Computed values

Mg2RhH5 (space group No. 129) by DFT (r2SCAN) => volume of the conventional unit cell 142.6 Å³, number of atoms in the cell 16
MgNi2Si (space group No. 62) by DFT (r2SCAN) => volume of the conventional unit cell 209.3 Å³, number of formula units Z 4